1. Sr2CuInO3S (P4/nmm): GGA-PBEsol net moment 0.00 μB per formula unit
2. Ba2CrSe3 (Pnma): r²SCAN+rVV10 magnetic moment per formula unit 4.00 μB
3. Eu2PdSi3 (P6/mmm): r2SCAN meta-GGA net moment 7.0 μB per formula unit
4. KCdP (P4/nmm): r²SCAN+rVV10 total magnetic moment 0.00 μB/formula unit